{"compound": "erbium pyrogermanate", "space_group": "P4_12_12", "system": "Ge self-interstitial", "method": "r2SCAN with HSE06 band edges", "remark": "further charges may be stable; 4f levels left out", "trap level Et − Ev (+4/+2) [eV]": 2.45, "trap depth Ec − Et (+4/+2) [eV]": 3.32, "trap level Et − Ev (+2/0) [eV]": 3.77, "trap depth Ec − Et (+2/0) [eV]": 2.00}
{"compound": "Ag2GeTe2S", "space_group": "Cmc2_1", "system": "S vacancy", "method": "r2SCAN+rVV10 with HSE06 band edges", "remark": "further charges may be stable", "trap level Et − Ev (-1/-2) [eV]": 0.18, "trap depth Ec − Et (-1/-2) [eV]": 0.50}
{"compound": "bismuth pyrotitanate", "space_group": "C2/m", "system": "N substituting for O, crystallographic site 4i, (x, y, z) = (0.39, 0, 0.77)", "method": "r2SCAN with HSE06 band edges", "remark": "further charges may be stable", "trap level Et − Ev (+3/0) [eV]": 0.66, "trap depth Ec − Et (+3/0) [eV]": 3.19, "trap level Et − Ev (0/-1) [eV]": 0.90, "trap depth Ec − Et (0/-1) [eV]": 2.96}
{"compound": "Ba3Sr4O7", "space_group": "Immm", "system": "F on O's site, site 4j at 0.5 0 0.07", "method": "HSE", "trap level Et − Ev (+1/0) [eV]": 3.86, "trap depth Ec − Et (+1/0) [eV]": 0.00}
{"compound": "amorphous Si4O5N2", "system": "Co on Si's site, mean over sites", "method": "HSE", "remark": "this method failed its lab check in oxides; a learned potential made the glass; HSE06 spreads holes too much in silica; the carrier often lies away from the defect", "trap level Et − Ev (+1/0) [eV]": 0.10, "trap depth Ec − Et (+1/0) [eV]": 5.35}
{"compound": "α-MoO3", "space_group": "Pnma", "system": "Cr on Mo's site", "method": "r2SCAN+rVV10 with HSE06 band edges", "trap level Et − Ev (+2/0) [eV]": 0.61, "trap depth Ec − Et (+2/0) [eV]": 2.66, "trap level Et − Ev (0/-1) [eV]": 2.37, "trap depth Ec − Et (0/-1) [eV]": 0.90}
{"compound": "SnCuTb3S7", "space_group": "P6_3", "system": "N substituting for S, 2b site (1/3, 2/3, 0.81)", "method": "DD-RSH-CAM", "remark": "further charges may be stable; 4f levels left out", "trap level Et − Ev (0/-1) [eV]": 1.53, "trap depth Ec − Et (0/-1) [eV]": 1.43}
{"compound": "monoclinic zirconium dioxide", "space_group": "P2_1/c", "system": "pair made of Nb substituting for Zr and Sc substituting for Zr", "method": "HSE", "trap level Et − Ev (+1/0) [eV]": 0.42, "trap depth Ec − Et (+1/0) [eV]": 4.79, "trap level Et − Ev (0/-1) [eV]": 4.02, "trap depth Ec − Et (0/-1) [eV]": 1.19, "trap level Et − Ev (-1/-2) [eV]": 4.63, "trap depth Ec − Et (-1/-2) [eV]": 0.58}